Simulation summary

DFT-PBEsol predicts that Rb3MnCl5 (I4/mcm, #140) has a cell volume of 1084 Å³ and a number of atoms in the cell of 36.
DFT (LDA) predicts that Cd4SSe2Te (Pmmm, #47) has a cell volume (8 atoms) of 179.9 Å³.
DFT-PBE gives BaRhSF (P4/nmm, #129) a cell volume (8 atoms) of 157.8 Å³ and a volume per atom of 19.72 Å³.
DFT-PBE predicts that YScIn2N4 (C2/m, #12) has a cell volume of 209.4 Å³ and a number of formula units Z of 2.
hybrid DFT (HSE06) predicts that SrSiP2 (I-42d, #122) has a cell volume of 365.9 Å³ and a number of atoms in the cell of 16.
HSE06+D3 predicts that Sb4SeSTe4 (Pm, #6) has a cell volume of 304.4 Å³, a number of formula units Z of 1 and a volume per atom of 30.44 Å³.
DFT-PBEsol gives MnPt3Ni12 (P4/mmm) a cell volume (Z = 1) of 183.4 Å³ and a volume per atom of 11.46 Å³.
DFT (r2SCAN) gives PtNiGe2 (Pmc2_1, #26) a cell volume (Z = 2) of 118.8 Å³ and a volume per atom of 14.85 Å³.
r2SCAN+rVV10 predicts that Tl2Ti4O9 (P-1, #2) has a cell volume (30 atoms) of 412.2 Å³.
PBEsol+U gives NbFeSb (F-43m) a cell volume (Z = 4) of 200.9 Å³.
DFT-PBEsol gives VCr5Pd2 (P-4m2, #115) a cell volume of 98.75 Å³ and a number of formula units Z of 1.
MACE-MPA-0 (machine-learned potential) predicts that GeSi11 (P3m1, #156) has a cell volume of 247.7 Å³ and a number of atoms in the cell of 12.
DFT (r2SCAN) gives Cu2Au (I4/mmm, #139) a cell volume (6 atoms) of 81.12 Å³.
DFT-PBEsol predicts that W6Mo (I4/mmm) has a cell volume of 218.9 Å³, a number of atoms in the cell of 14 and a volume per atom of 15.64 Å³.
N12 gives CsRb3C4N4 (Fmm2, #42) a cell volume (48 atoms) of 1332 Å³.
DFT-PBEsol predicts that Nb5Ni2 (I4/mmm, #139) has a cell volume (Z = 2) of 217.8 Å³.